{"compound": "S₂O₅F₂", "space_group": "P-42₁c", "method": "r2SCAN+rVV10", "energy above the convex hull [meV atom⁻¹]": 0.0, "cohesive energy E_c [eV per atom]": 3.91, "ρ [g/cm3]": 2.42}
{"compound": "Ca₄Sb₂Te", "space_group": "I-42d", "system": "hole-type charge carriers", "method": "HSE06+SOC", "Seebeck coefficient S at T = 300 K and doping concentration 1e+18 cm⁻³ [uV/K]": 355, "Seebeck coefficient S at T = 300 K and doping concentration 1e+19 cm⁻³ [uV/K]": 182, "Seebeck coefficient S at T = 300 K and doping concentration 1e+20 cm⁻³ [uV/K]": 77, "Seebeck coefficient S at T = 300 K and doping concentration 1e+21 cm⁻³ [uV/K]": 20}
{"compound": "body-centered cubic Pb", "method": "DFT-r2SCAN", "remark": "doubtful: the cell is unstable against strain in DFT", "c11 [GPa]": 27.54, "c12 [GPa]": 51.21, "c44 [GPa]": 16.18}
{"compound": "HfZr₂Sb₂", "space_group": "P4/mbm", "method": "DFT-r2SCAN", "remark": "metallic, and in good metals electrons carry most of the heat", "Pugh's ratio B/G": 2.28, "longitudinal wave velocity [km/s]": 4.52, "S-wave velocity V_S [km/s]": 2.37, "average sound velocity [km/s]": 2.65, "θ_Debye [K]": 280, "minimum lattice thermal conductivity κ_min [W/mK]": 0.65}